Computed values

Ba6Sc2Al4O15 in P2/c, O vacancy, site 4g at 0.32 0.18 0.69 by DD-RSH-CAM (remark: further charges may be stable) -> transition level (0/+2) above Ev 4.58 eV, transition level (0/+2) below Ec 2.33 eV, acceptor ionization energy (-1/0) 6.02 eV, acceptor level (-1/0) below Ec 0.89 eV, double acceptor level (-2/-1) above Ev 6.33 eV, double acceptor level (-2/-1) below Ec 0.58 eV
Cs2SiSeS2 in C2/m by r2SCAN+rVV10 -> mh* (∥ b) 1.9 m_0, effective mass of holes at 14° to the c-axis 4.1 m_0, hole eff. mass (14° from bc-plane normal) 8.2 m_0
CaPaCl6 in C2/m by r2SCAN+rVV10 -> shortest Pa–Cl bond length 2.64 Å, shortest Ca–Cl bond length 2.72 Å
ErTeI in Pmmn by HSE06 hybrid DFT (remark: 4f levels left out) -> calculated Eg 1.92 eV
ScHfGe2 in Amm2 by r2SCAN meta-GGA -> elastic constant C44 59.9 GPa, elastic constant C55 24.7 GPa, elastic constant C66 131 GPa
K8I3BrCl4 in R-3m by r2SCAN+rVV10 -> EFG tensor eigenvalue Vzz for I 4.54 ×10²¹ V/m², ηQ(I) 0.46, abs(CQ) for I 75.5 MHz, max. NQR freq. (I) 21.8 MHz, EFG tensor eigenvalue Vzz for Br 3.46 ×10²¹ V/m², ηQ(Br) 0.00
Sn6SbTe3S2 in C2/m by r2SCAN+rVV10 -> DOS-weighted average of E − EF over occupied S 3p states -3.51 eV
K3Bi2(PO4)3 in C2/c by r2SCAN meta-GGA -> E_hull 0.0 meV per atom, cohesive energy of the solid 4.83 eV per atom, ρ 4.79 g/cc, heat of formation with spin-orbit effects included -2.206 eV per atom
PdAu2O4 in P4/ncc, at T = 600 K by r2SCAN meta-GGA -> cubic-to-harmonic force ratio in percent at classical thermal displacements 20, percent of heat-carrying phonon scattering due to four-phonon processes 8, off-diagonal contribution to lattice thermal conductivity in percent 6
(11-20) Fe6Ga2B surface in P-62m, terminated by Fe over 2 Fe by r2SCAN meta-GGA -> work function φ 4.50 eV
(110) IrNiCu2 surface in P4mm, 5.5 Å thick layer by HSE12s -> work function φ 4.65 eV
(100) Mn2Rh4SnGe surface in P4/mmm by r2SCAN meta-GGA -> γ_surf 1.54 J/m2